Computed values

NdNi2Bi2 intermetallic in P4/nmm by DFT-r2SCAN → ΔE_f -0.35 eV/atom
Ta2Pt2SiGe in Pm by DFT-HSE06 → ΔE_f -0.56 eV/atom
Ca4YSe5 (calcium yttrium selenide) in I4/mmm by DFT-r2SCAN → ΔE_f -2.25 eV/atom
Co4Al5Si3 (cobalt aluminum silicide) in P-43m by revTPSS (remark: doubtful: it includes the strain energy of another functional's geometry) → ΔE_f -0.35 eV/atom
Cu2ZnGaTe4 (copper zinc gallium telluride) in I-42m by r2SCAN+rVV10 → ΔE_f -0.30 eV/atom
UHCl2 in P63/mmc by r2SCAN+rVV10 → ΔE_f -1.71 eV/atom
Mn2Hf3MoN3 (manganese hafnium molybdenum nitride) in P4/nmm by DFT-r2SCAN → ΔE_f -1.28 eV/atom
Ni3Cu2Al2 intermetallic in C2/m by DFT-r2SCAN → ΔE_f -0.32 eV/atom
SmGaTe2 (samarium gallium telluride) in P21/m by r2SCAN+rVV10 → ΔE_f -1.15 eV/atom
Bi4(Te2O10)(IO3)2Cl2 in Cc by DFT-r2SCAN → ΔE_f -0.99 eV/atom
Ba2PtO3 in Immm by r2SCAN+rVV10 → ΔE_f -2.25 eV/atom
TiNb2AlC2 in P63/mmc by MACE-MPA-0 (machine-learned potential) → ΔE_f -0.68 eV/atom
orthorhombic diantimony triselenide by DFT-PBE → ΔE_f -0.26 eV/atom [experiment: formation enthalpy = -127.6 kJ/mol (orthorhombic, 298 K)]
karrooite (magnesium dititanate) in Cmcm by optB88-vdW → ΔE_f -3.28 eV/atom [experiment: formation enthalpy = -2509.3 kJ/mol (298 K, solution calorimetry)]
Ag2HgSnS4 (silver mercury tin sulfide) in Ama2 by DFT-r2SCAN → ΔE_f -0.30 eV/atom
ZrCo3Ge3 (zirconium cobalt germanide) in P21/m, ISPIN = 1 by DFT-r2SCAN → ΔE_f -0.14 eV/atom